DFT results

Task: estimate the r2SCAN meta-GGA result for Ga6Rh7Zr4 in No. 229.
Answer: volume-specific absorption cross-section σ_abs/V of a small sphere in H₂O (400–700 nm) 12 μm²/μm³ and volume-specific absorption cross-section σ_abs/V of a small sphere in H₂O (700–1350 nm) 4.0 μm²/μm³

Q: What does r2SCAN meta-GGA give for AlZn2Zr3 in No. 123?
A: The average Bader charge of Zr is 0.95 e, the average Bader charge of Zn is -1.01 e and the average Bader charge of Al is -0.82 e.